DFT results

Within r²SCAN, TaRbB<sub>6</sub>O<sub>12</sub> [R-3c] is found to have a unit-cell volume (hexagonal axes, Z = 6) of 1420 Å³.
Mo2Ru3Ag3 [Amm2] was studied in MACE-MPA-0 (machine-learned potential), where its unit-cell volume (16 atoms) equals 250.8 Å³ and its volume per atom equals 15.68 Å³.
MgBe3Se3Te [Pmm2] was studied in r²SCAN, where its unit-cell volume (8 atoms) equals 165.3 Å³ and its volume per atom equals 20.66 Å³.
Within r²SCAN, WGa<sub>2</sub>CaTe<sub>6</sub> [P-31m] is found to have a unit-cell volume (Z = 1) of 317.4 Å³.
Within GGA-PBEsol, Mg2AlSn [I4/mmm] is found to have a unit-cell volume of 166.9 Å³ and a number of formula units Z of 2.
RuSr<sub>3</sub>C<sub>4</sub> [C2/m] was studied in r²SCAN, where its unit-cell volume (Z = 2) equals 298.3 Å³.
TiAgKF<sub>6</sub> [P312] was studied in r²SCAN, where its unit-cell volume (9 atoms) equals 154.9 Å³.
Pb<sub>2</sub>SnSi<sub>13</sub> [P-42m] was studied in MACE-MPA-0 (machine-learned potential), where its unit-cell volume equals 376.5 Å³, its number of atoms in the cell equals 16 and its volume per atom equals 23.53 Å³.
Ga<sub>2</sub>LaSi<sub>2</sub> [P-3m1] was studied in MS2, where its unit-cell volume equals 106.2 Å³ and its number of formula units Z equals 1.
BiZn<sub>2</sub> [P6/mmm] was studied in GGA-PBE, where its unit-cell volume equals 66.04 Å³ and its number of formula units Z equals 1.
Within r2SCAN+U+rVV10, Ti<sub>3</sub>BrCl<sub>7</sub> [P1] is found to have a unit-cell volume (Z = 1) of 263.0 Å³.
NbRhO<sub>4</sub> [Cmmm] was studied in r²SCAN, where its unit-cell volume equals 404.6 Å³, its number of atoms in the cell equals 36 and its volume per atom equals 11.24 Å³.
Within PET-OMAD-S (machine-learned potential), Cu<sub>3</sub>Ni<sub>2</sub> [C2/m] is found to have a unit-cell volume (10 atoms) of 108.6 Å³.
Within r2SCAN+U, CrAlNiLi<sub>2</sub>O<sub>5</sub> [R3m] is found to have a unit-cell volume (hexagonal axes) of 260.1 Å³ and a number of atoms in the cell of 30.
Within r²SCAN, InPO<sub>4</sub> [Pnma] is found to have a unit-cell volume (24 atoms) of 304.6 Å³ and a volume per atom of 12.69 Å³.
Within rev-vdW-DF2, orthorhombic LaInO3 [Pnma] is found to have a unit-cell volume of 283.4 Å³, a number of formula units Z of 4 and a volume per atom of 14.17 Å³.
rutile GeO<sub>2</sub> was studied in PET-MAD-S 1.6 (machine-learned potential), where its unit-cell volume equals 55.87 Å³ and its number of formula units Z equals 2.
In<sub>24</sub>AuAs<sub>7</sub>Se<sub>24</sub> [P1] was studied in r2SCAN+rVV10, where its unit-cell volume equals 1634 Å³ and its number of atoms in the cell equals 56.
AlNaS<sub>2</sub> [R-3m] was studied in r²SCAN, where its unit-cell volume (hexagonal axes, 12 atoms) equals 214.7 Å³.
AuCd<sub>2</sub>Pd [Fmmm] was studied in r²SCAN, where its unit-cell volume equals 284.6 Å³, its number of formula units Z equals 4 and its volume per atom equals 17.79 Å³.
BaPd4Si4 [I4/m] was studied in r²SCAN, where its unit-cell volume (18 atoms) equals 329.2 Å³.
Within GGA-PBEsol, WTiO<sub>4</sub> [C2/m] is found to have a unit-cell volume (Z = 4) of 291.0 Å³ and a volume per atom of 12.13 Å³.
Zn<sub>3</sub>CdMgO<sub>5</sub> [Cm] was studied in MACE-MPA-0 (machine-learned potential), where its unit-cell volume (20 atoms) equals 263.1 Å³.
Within r2SCAN+rVV10, SnAuLaTe<sub>3</sub> [P2<sub>1</sub>/m] is found to have a unit-cell volume of 373.9 Å³, a number of atoms in the cell of 12 and a volume per atom of 31.16 Å³.